Computed values

amorphous Ge23Sb23Ga13Se41 was studied in r2SCAN+rVV10 (remark: a learned potential made the glass), where its vibrational entropy at 300 K equals 4.90 k_B per atom and its zero point energy EZP equals 25.6 meV atom⁻¹.

Within DFT-r2SCAN, ScMnCu4Ga2 in P4/mmm is found to have a hull distance of 58 meV atom⁻¹, a cohesive energy (E_coh) of 3.81 eV atom⁻¹, a DOS at the Fermi level of 0.29 per eV per atom, an unrenormalized Sommerfeld coefficient γ0 of 5.36 mJ/(mol K²) and a calculated density of 7.45 g/cm³.

Within DFT-r2SCAN, praseodymium ruthenate pyrochlore (Pr2Ru2O7) is found to have a S_vib(50 K) of 18 J/(mol K), a S_vib(100 K) of 57 J/(mol K), a S_vib(200 K) of 147 J/(mol K), a S_vib(298 K) of 226 J/(mol K), a S_vib(600 K) of 394 J/(mol K) and a S_vib(1000 K) of 529 J/(mol K).

Within DFT-PBEsol, cubic La3Al in No. 221 is found to have a lowest zone-center optical phonon frequency (negative if imaginary) of 42.55 cm-1, an αV/3 (300 K) of 11.84 ppm/K, a heat-capacity-weighted average of the mode Grüneisen parameters at 300 K of 1.073, an isobaric heat capacity Cp at T = 300 K of 102.16 J/(mol K) and an entropy at 298.15 K of 197.64 J/(mol K).

tetragonal PtCo2Ni9 in No. 123 (at 4 GPa) was studied in PBEsol+DMFT, where its electronic heat capacity coefficient equals 258.2 mJ/(mol K²).

Within DFT-r2SCAN, monoclinic V5Al2H2 in No. 12 is found to have a cohesive energy (E_coh) of 4.16 eV atom⁻¹, a DOS at the Fermi level of 0.54 per eV per atom, an unrenormalized Sommerfeld coefficient γ0 of 11.52 mJ/(mol K²) and a calculated density of 4.96 g/cm³.

Pd4Au3Al in Fmmm was studied in PBEsol+DMFT, where its electronic heat capacity coefficient equals 4.024 mJ/(mol K²).

Within PBEsol+DMFT, the (110) surface plane of tetragonal CrCo5Al4 in No. 123 (4.0 Å film) is found to have an electronic heat capacity coefficient of 52.82 mJ/(mol K²).

Within DFT-r2SCAN, hexagonal TaFeB in No. 189 is found to have a S_vib(50 K) of 2.7 J/(mol K), a S_vib(100 K) of 14.1 J/(mol K), a S_vib(200 K) of 40.2 J/(mol K), a S_vib(298 K) of 62.1 J/(mol K), a S_vib(600 K) of 108.6 J/(mol K) and a S_vib(1000 K) of 145.2 J/(mol K).

MnIrPd6 in Fm-3m was studied in DFT-r2SCAN, where its hull distance equals 58 meV atom⁻¹, its cohesive energy (E_coh) equals 4.51 eV atom⁻¹, its DOS at the Fermi level equals 1.09 per eV per atom, its unrenormalized Sommerfeld coefficient γ0 equals 20.48 mJ/(mol K²), its calculated density equals 12.46 g/cm³ and its SOC-corrected formation energy equals -0.147 eV atom⁻¹.

orthorhombic TbWB4 in No. 55 was studied in DFT-r2SCAN, where its S_vib(50 K) equals 4.2 J/(mol K), its S_vib(100 K) equals 20.4 J/(mol K), its S_vib(200 K) equals 56.4 J/(mol K), its S_vib(298 K) equals 90.0 J/(mol K), its S_vib(600 K) equals 172.2 J/(mol K) and its S_vib(1000 K) equals 243.0 J/(mol K).

Within DFT-r2SCAN, LiUHfS4 in Imma is found to have a hull distance of 43 meV atom⁻¹, a cohesive energy (E_coh) of 5.39 eV atom⁻¹, a DOS at the Fermi level of 0.20 per eV per atom, an unrenormalized Sommerfeld coefficient γ0 of 3.36 mJ/(mol K²), a calculated density of 5.56 g/cm³ and a SOC-corrected formation energy of -1.773 eV atom⁻¹.

rock salt vanadium monocarbide in No. 225 was studied in PBEsol with the coupling to phonons, where its Sommerfeld coefficient equals 4.67 mJ/(mol K²). In experiments on it, the Sommerfeld coefficient is 3.14 mJ/(mol K²) (nearly stoichiometric, composition closest to 1:1).

Within DFT-r2SCAN, AgBi2RuO6 in R3 is found to have a heat capacity at constant volume (50 K) of 60 J/(mol K), a heat capacity at constant volume (100 K) of 110 J/(mol K), a heat capacity at constant volume (200 K) of 177 J/(mol K), a heat capacity at constant volume (298 K) of 209 J/(mol K), a heat capacity at constant volume (600 K) of 238 J/(mol K) and a heat capacity at constant volume (1000 K) of 245 J/(mol K).

tetragonal Ca3Co(SeO3)4 in No. 88 was studied in r2SCAN+U, where its heat capacity at constant volume (50 K) equals 98 J/(mol K), its heat capacity at constant volume (100 K) equals 202 J/(mol K), its heat capacity at constant volume (200 K) equals 320 J/(mol K), its heat capacity at constant volume (298 K) equals 384 J/(mol K), its heat capacity at constant volume (600 K) equals 460 J/(mol K) and its heat capacity at constant volume (1000 K) equals 484 J/(mol K).

monoclinic FeV2S6 in No. 12 was studied in PBEsol+DMFT, where its electronic heat capacity coefficient equals 8.892 mJ/(mol K²).

Within r2SCAN+rVV10, harmonic, tetragonal Tl2MnSnTe4 in No. 121 is found to have an upper-to-lower edge frequency ratio of the lowest phonon band gap (r2SCAN, 1 if no gap) of 1.18, a zero-point vibrational energy (ZPVE) from the r2SCAN meta-GGA of 16.2 meV atom⁻¹ and a harmonic vibrational entropy at 298 K from r2SCAN of 419.2 J/(mol K).

orthorhombic K2CuCl3 (potassium trichlorocuprate(I)) in No. 62 was studied in r2SCAN+rVV10, where its S_vib(50 K) equals 31.8 J/(mol K), its S_vib(100 K) equals 91.2 J/(mol K), its S_vib(200 K) equals 178.8 J/(mol K), its S_vib(298 K) equals 234.6 J/(mol K), its S_vib(600 K) equals 337.2 J/(mol K) and its S_vib(1000 K) equals 413.4 J/(mol K).

Within DFT-r2SCAN, orthorhombic CaSn2O5 in No. 63 is found to have a heat capacity at constant volume (50 K) of 21.6 J/(mol K), a heat capacity at constant volume (100 K) of 61.6 J/(mol K), a heat capacity at constant volume (200 K) of 121.6 J/(mol K), a heat capacity at constant volume (298 K) of 153.6 J/(mol K), a heat capacity at constant volume (600 K) of 185.6 J/(mol K) and a heat capacity at constant volume (1000 K) of 194.4 J/(mol K).

Ca2Pd4AgSb3 in P-4m2 was studied in DFT-r2SCAN, where its hull distance equals 43 meV atom⁻¹, its cohesive energy (E_coh) equals 3.81 eV atom⁻¹, its DOS at the Fermi level equals 0.45 per eV per atom, its unrenormalized Sommerfeld coefficient γ0 equals 10.7 mJ/(mol K²), its calculated density equals 7.45 g/cm³ and its SOC-corrected formation energy equals -0.702 eV atom⁻¹.

Within r2SCAN+rVV10, harmonic, at constant volume, monoclinic Gd2CoIrB4 in No. 11 is found to have an isochoric heat capacity at 298 K from r2SCAN harmonic lattice dynamics of 150.4 J/(mol K).

Within DFT-r2SCAN, tetragonal Hf2Pt2In in No. 127 is found to have a hull distance of 13 meV atom⁻¹, a cohesive energy (E_coh) of 6.32 eV atom⁻¹, a DOS at the Fermi level of 0.40 per eV per atom, an unrenormalized Sommerfeld coefficient γ0 of 4.65 mJ/(mol K²), a calculated density of 14.96 g/cm³ and a SOC-corrected formation energy of -1.013 eV atom⁻¹.

orthorhombic KNaNbOF5 in No. 33 was studied in DFT-r2SCAN, where its heat capacity at constant volume (50 K) equals 49.5 J/(mol K), its heat capacity at constant volume (100 K) equals 107.1 J/(mol K), its heat capacity at constant volume (200 K) equals 164.7 J/(mol K), its heat capacity at constant volume (298 K) equals 189.9 J/(mol K), its heat capacity at constant volume (600 K) equals 213.3 J/(mol K) and its heat capacity at constant volume (1000 K) equals 220.5 J/(mol K).

orthorhombic Mg3Pd5 in No. 55 was studied in DFT-r2SCAN, where its hull distance equals 0.0 meV atom⁻¹, its cohesive energy (E_coh) equals 3.83 eV atom⁻¹, its DOS at the Fermi level equals 0.27 per eV per atom, its unrenormalized Sommerfeld coefficient γ0 equals 5.20 mJ/(mol K²) and its calculated density equals 8.18 g/cm³.

cubic CaIn in No. 221 was studied in ab initio molecular dynamics (r2SCAN, at a learned potential's melting point), where its latent heat of fusion (AIMD) equals 36.2 kJ/mol, its (V_liquid − V_solid)/V_solid at Tm equals 11.6 %, its volume of the solid at the calculated melting point from ab initio molecular dynamics equals 30.71 A^3/atom, its mass density of the liquid phase from first-principles molecular dynamics at the computed melting point equals 3.75 g/cm³, its average atomic diffusion coefficient in the melt at the calculated melting point (AIMD) equals 1.7 10⁻⁵ cm²/s and its AIMD density of states at the Fermi level of the liquid at the calculated melting point equals 0.62 per eV and atom.

BaPd2In in R-3m was studied in DFT-r2SCAN, where its hull distance equals 10 meV atom⁻¹, its cohesive energy (E_coh) equals 3.85 eV atom⁻¹, its DOS at the Fermi level equals 0.50 per eV per atom, its unrenormalized Sommerfeld coefficient γ0 equals 4.76 mJ/(mol K²) and its calculated density equals 7.43 g/cm³.

CuSn with Ag on 1 of 10 Cu sites and Sb on 5 of 10 Sn sites was studied in DFT-r2SCAN, where its relative formation volume ΔVf/V_elements equals -6.35 %, its formation enthalpy equals -0.00322 eV/atom and its energy above competing phases equals 0.023 eV/atom.

Within DFT-PBEsol, γ-titanium monoaluminide (TiAl) is found to have a lowest zone-center optical phonon frequency (negative if imaginary) of 271.5 cm-1, an αV/3 (300 K) of 9.225 ppm/K, a heat-capacity-weighted average of the mode Grüneisen parameters at 300 K of 1.390, an isobaric heat capacity Cp at T = 300 K of 46.12 J/(mol K) and an entropy at 298.15 K of 48.24 J/(mol K). In experiments on TiAl (δ), the standard entropy is 52.3 J/(mol K) (298 K). In experiments on TiAl (γ, P4/mmm), the linear thermal expansion coefficient is 11 10⁻⁶/K (polycrystal, 300 K).

brannerite-type zinc metavanadate (ZnV2O6) was studied in DFT-r2SCAN, where its heat capacity at constant volume (50 K) equals 26.1 J/(mol K), its heat capacity at constant volume (100 K) equals 70.2 J/(mol K), its heat capacity at constant volume (200 K) equals 130.5 J/(mol K), its heat capacity at constant volume (298 K) equals 163.8 J/(mol K), its heat capacity at constant volume (600 K) equals 203.4 J/(mol K) and its heat capacity at constant volume (1000 K) equals 216.0 J/(mol K).

Within PBEsol+DMFT, Ti2WAl in P4/mmm is found to have an electronic heat capacity coefficient of 5.804 mJ/(mol K²).

Within DFT-r2SCAN, Mg2PdO4 in Cmmm is found to have a heat capacity at constant volume (50 K) of 8.4 J/(mol K), a heat capacity at constant volume (100 K) of 35.0 J/(mol K), a heat capacity at constant volume (200 K) of 93.1 J/(mol K), a heat capacity at constant volume (298 K) of 127.4 J/(mol K), a heat capacity at constant volume (600 K) of 160.3 J/(mol K) and a heat capacity at constant volume (1000 K) of 169.4 J/(mol K).

tetragonal MnNi5As in No. 123 was studied in r2SCAN, harmonic, where its harmonic vibrational entropy at 298 K from r2SCAN equals 200.2 J/(mol K), its highest q = 0 phonon frequency from the analytic part of the r2SCAN dynamical matrix equals 295 cm-1, its largest-magnitude imaginary frequency in the r2SCAN phonon spectrum (shown as negative, 0 if none) equals 0 cm-1, its lowest zone-centre optical mode frequency calculated with r2SCAN (negative if imaginary) equals 150 cm-1, its mean phonon wavenumber at the r²SCAN level equals 198 cm-1 and its zero-point vibrational energy (ZPVE) from the r2SCAN meta-GGA equals 36.8 meV atom⁻¹.